Simulation summary

Crystal; Symmetry; Theory; Result
GaCu7K40O16Se8; Imm2; DFT-HSE06; "unit-cell volume 3979 Å³; number of formula units Z 2"
SnPbSSe; P4/mmm; DFT-PBE; "cell volume V (4 atoms) 109.8 Å³; volume per atom 27.45 Å³"
GaLiSTe; P3m1; SevenNet-l3i5 (machine-learned potential); "volume of the conventional unit cell 84.24 Å³; number of formula units Z 1; volume per atom 21.06 Å³"
CuCrV2O8; C2/m; PBE+U; cell volume V (Z = 4) 594.2 Å³
Cu3Co4O7; R3m; DFT-r2SCAN; "volume of the conventional unit cell (hexagonal axes) 418.7 Å³; number of formula units Z 3"
PtPd6Mo; Amm2; DFT-r2SCAN; "unit-cell volume 239.0 Å³; number of atoms in the cell 16"
Pd8VTi3; C2/m; SevenNet-0 (machine-learned potential); "cell volume (Z = 2) 367.2 Å³; volume per atom 15.30 Å³"
Sn3Co2Zr3; Cmcm; DFT-r2SCAN; "conventional cell volume 618.6 Å³; number of atoms in the cell 32; volume per atom 19.33 Å³"
NbHfP2; R3m; DFT-r2SCAN; conventional cell volume (hexagonal axes, Z = 3) 204.4 Å³
C18H14O4; P-1; r²SCAN+rVV10; cell volume V (72 atoms) 648.7 Å³
Sc2GaAlO6; R3; RPBE; "unit cell volume (hexagonal axes) 323.9 Å³; number of formula units Z 3"
In4P3As; Pm; DFT-PBEsol; "unit cell volume 208.4 Å³; number of formula units Z 1; volume per atom 26.05 Å³"
CuPd8; I4/mmm; GFN1-xTB (tight binding); cell volume V (18 atoms) 278.9 Å³
AlGa2InSb4; Amm2; DFT (LDA); unit cell volume (16 atoms) 475.7 Å³
AuKCl2; Amm2; revPBE; "unit cell volume 226.2 Å³; number of atoms in the cell 8; volume per atom 28.27 Å³"
In4Au4Ag7Ni; P-43m; DFT-PBEsol; "cell volume 278.2 Å³; number of formula units Z 1"
RuMnAs; P-62m; DFT-PBEsol; "unit cell volume 128.2 Å³; number of formula units Z 3"
AgPN2; I-42d; PET-OMAD-S (machine-learned potential); "unit cell volume (Z = 4) 174.6 Å³; volume per atom 10.91 Å³"
murashkoite (iron monophosphide); -; DFT (LDA); "volume of the unit cell 86.04 Å³; number of formula units Z 4; volume per atom 10.75 Å³"
half-Heusler MgLiAs; -; PET-OMAD-S (machine-learned potential); "conventional cell volume 232.8 Å³; number of formula units Z 4"
Mo2NbNi; Fm-3m; PET-OMat-S (machine-learned potential); "volume of the conventional unit cell 243.4 Å³; number of formula units Z 4"
Nb6RhAu; Pm-3; DFT-r2SCAN; "volume of the conventional unit cell 138.9 Å³; number of atoms in the cell 8; volume per atom 17.37 Å³"
Ag4Pd3NiMg; Imm2; DFT-r2SCAN; "unit cell volume 280.8 Å³; number of atoms in the cell 18"
InZnCsBr4Cl2; C2; DFT-r2SCAN; "unit cell volume 635.8 Å³; number of atoms in the cell 18"